{"formula": "iron distannide", "sg": "No. 70", "case": "spins alternating (010) planes", "xc": "r²SCAN", "near-Fermi-level density of states (DOS, window half-width ≈ 0.4 eV) [states/eV per atom]": 0.585, "largest on-site spin moment [μ_B]": 2.149, "experiment": "FeSn2 (C16 (CuAl2 type), I4/mcm): ordered moment = 1.64 μB (for Fe, 5 K)"}
{"formula": "SrGaAs", "sg": "No. 62", "xc": "r²SCAN+rVV10", "elastic constant C11 [GPa]": 76.1, "elastic constant C12 [GPa]": 25.4, "elastic constant C13 [GPa]": 29.5, "elastic constant C22 [GPa]": 90.4, "elastic constant C23 [GPa]": 32.9, "elastic constant C33 [GPa]": 83.7}
{"formula": "TmScO2Te", "sg": "P21/m", "xc": "r²SCAN", "shortest Sc–O distance [angstrom]": 2.05, "shortest Tm–O distance [angstrom]": 2.19, "shortest Sc–Te distance [angstrom]": 3.00}
{"formula": "VO(OH)", "sg": "Cmc21", "xc": "r²SCAN+rVV10", "maximum local magnetic moment [μ_B]": 1.46, "μ_0M_s [T]": 0.00, "FM stabilisation energy against the most favourable competing order [meV per magnetic atom]": -16}
{"formula": "K2AcUS4", "sg": "No. 10", "xc": "r²SCAN+rVV10", "volume per atom [A^3/atom]": 29}
{"formula": "Tl2NpI2Br4", "sg": "No. 12", "xc": "r²SCAN+U", "μ_0M_s [T]": 0.10}
{"formula": "VRu2Rh8", "sg": "No. 12", "xc": "r²SCAN", "V 3d PDOS per atom integrated over occupied states": 3.7, "centroid of the occupied V 3d PDOS (EF = 0) [eV]": -2.32, "Ru 4d PDOS per atom integrated over occupied states": 7.1, "centroid of the occupied Ru 4d PDOS (EF = 0) [eV]": -3.08, "Rh 4d PDOS per atom integrated over occupied states": 8.2, "centroid of the occupied Rh 4d PDOS (EF = 0) [eV]": -3.17}
{"formula": "Sc4FePt3", "sg": "No. 123", "xc": "r²SCAN", "site-averaged Fe spin moment (incl. induced contributions) [μ_B]": 1.35}
{"formula": "BrI", "sg": "No. 63", "case": "started as Cmc21", "xc": "RPA@r²SCAN", "remark": "doubtful: it includes the strain energy of another functional's geometry", "ΔEf [eV atom⁻¹]": -0.2, "experiment": "BrI (Cmc21): formation enthalpy = -10.5 kJ/mol (298 K)"}
{"formula": "BaSrCaFeO6", "sg": "No. 216", "xc": "r²SCAN", "volume per atom [A^3/atom]": 13}
{"formula": "La4SbAs2Te", "sg": "No. 10", "xc": "r²SCAN", "ΔEf [eV atom⁻¹]": -1.8}
{"formula": "Mg2HgCdS4", "sg": "No. 121", "case": "vacancy on the S sublattice", "xc": "r²SCAN with HSE06 band edges", "remark": "further charges may be stable", "(2+/0) transition level above the valence band [eV]": 1.23, "(2+/0) transition level below the conduction band [eV]": 1.36}
{"formula": "BiITe/BiI3 vdW heterojunction", "xc": "r²SCAN+rVV10", "Eb [meV Å⁻²]": 9.73, "interlayer distance [angstrom]": 3.739}
{"formula": "Pm-3m ScAl3(110) on P42/nmc HfO2(100), fit 2", "xc": "r²SCAN+rVV10", "remark": "this method failed a lab check: work of separation", "interface separation energy [J m⁻²]": 1.44}
{"formula": "HfS3", "sg": "P21/m", "xc": "r²SCAN+rVV10", "remark": "without LO-TO splitting", "ω_max(Γ) [1/cm]": 531, "experiment": "highest zone-centre phonon = 525 cm⁻¹ (Bu diatomic S-S stretch, infrared transmission)"}
{"formula": "Ni5AlP2", "sg": "Immm", "xc": "r²SCAN", "plasma frequency ωp [eV]": 4.59, "Fermi velocity vF (rms) [×10⁵ m/s]": 4.05, "product of electrical resistivity ρ and carrier mean free path λ [×10⁻¹⁶ Ω m²]": 10.4, "minimum plasma frequency [eV]": 3.75, "ωp,max [eV]": 5.38, "ρλ product along the best axis [×10⁻¹⁶ Ω m²]": 8.03}
{"formula": "Li4VO4F", "sg": "No. 9", "xc": "r²SCAN", "energy above hull (E_hull) [meV/atom]": 41, "cohesive energy of the solid [eV atom⁻¹]": 4.96, "mass density [g/cm^3]": 2.44}
{"formula": "lanthanum indate", "sg": "No. 11", "case": "at 600 K", "xc": "r²SCAN", "κL along a in a single 100 nm grain [W/(m K)]": 2.3, "phonon thermal conductivity in the b direction inside one 100 nm grain [W/(m K)]": 3.3, "κL along c in a single 100 nm grain [W/(m K)]": 1.4}
{"formula": "Ta2Nb6O", "sg": "No. 139", "xc": "r²SCAN", "net spin moment [μ_B/atom]": 0.0}
{"formula": "RbLaMgSe3", "sg": "No. 63", "xc": "r²SCAN with spin–orbit coupling", "VB spin splitting [meV]": 0.00, "valence-band spin-splitting coefficient α [eV Å]": 0.00, "conduction-band spin splitting Δc [meV]": 0.00, "conduction-band spin-splitting constant α [eV Å]": 0.00}
{"formula": "Zr3SbN", "sg": "No. 63", "xc": "r²SCAN", "σ_abs/V for a small spherical nanoparticle in water at λ = 400–700 nm [μm²/μm³]": 18, "σ_abs/V for a small spherical nanoparticle in water at λ = 700–1350 nm [μm²/μm³]": 4.8}
{"formula": "Sr3CaPd8", "sg": "No. 160", "xc": "r²SCAN", "color coordinate L*": 81, "CIE 1976 a* coordinate": -3, "CIELAB b*": 12, "chroma C*": 12}
{"formula": "Hf2Zr2NbC4N", "sg": "C2/m", "xc": "r²SCAN", "theoretical band gap [eV]": 0.0}
{"formula": "bismuth scandate", "sg": "No. 161", "xc": "r²SCAN", "electron polaron coupling constant α": 1.94, "stabilisation energy of the electron polaron [meV]": 123, "polaron mass for electrons [m_e]": 0.97, "average LO phonon energy [meV]": 62}